Stillinger-Weber (force field) gives ZnTe (space group P3m1) a conventional cell volume (Z = 8) of 454.2 Å³.
SevenNet-l3i5 (machine-learned potential) predicts that W3GeSi5 (space group I4mm) has a cell volume V (18 atoms) of 252.4 Å³.
PET-MAD-S 1.6+D3(BJ) (machine-learned potential) gives AgBiOCl2 (space group Cmcm) a unit cell volume (20 atoms) of 417.3 Å³.
SevenNet-l3i5 (machine-learned potential) predicts that Ru6CoAu (space group Pm-3) has a unit cell volume of 114.3 Å³, a number of formula units Z of 1 and a volume per atom of 14.28 Å³.
PBEsol gives Sc3AuAl2 (space group P4/mmm) a cell volume of 113.2 Å³ and a number of atoms in the cell of 6.
LDA predicts that BaAu3In (space group I4mm) has a cell volume V of 241.4 Å³, a number of atoms in the cell of 10 and a volume per atom of 24.14 Å³.
SevenNet-0 (machine-learned potential) gives Au2Sn (space group I4/mcm) a cell volume V of 263.3 Å³ and a number of formula units Z of 4.
r²SCAN gives B32 LiGa a cell volume (Z = 8) of 235.0 Å³.
MACE-MPA-0 (machine-learned potential) gives Ti4PAsBiSb (space group P2/m) a conventional cell volume of 152.4 Å³ and a number of formula units Z of 1.
r²SCAN gives Ti4FeSi (space group P4/mcc) a unit cell volume (Z = 2) of 184.9 Å³.
HSE06 gives Hg2Cd3S4Se (space group I-4m2) a volume of the conventional unit cell of 528.6 Å³ and a number of atoms in the cell of 20.
r²SCAN predicts that Sr3Ga2O6 (space group I4/mmm) has a unit cell volume of 299.2 Å³ and a number of formula units Z of 2.
r²SCAN gives CuMn4S8 (space group R-3) a unit cell volume (hexagonal axes) of 723.1 Å³, a number of atoms in the cell of 39 and a volume per atom of 18.54 Å³.
r2SCAN+U gives Fe4F13 (space group R-3m) a unit cell volume (hexagonal axes, 102 atoms) of 1387 Å³.
PBEsol gives cubic KNbO3 a unit-cell volume (5 atoms) of 63.33 Å³ and a volume per atom of 12.67 Å³.
r2SCAN+rVV10 gives Y5GeTe5 (space group C2/m) a unit cell volume (Z = 2) of 676.5 Å³ and a volume per atom of 30.75 Å³.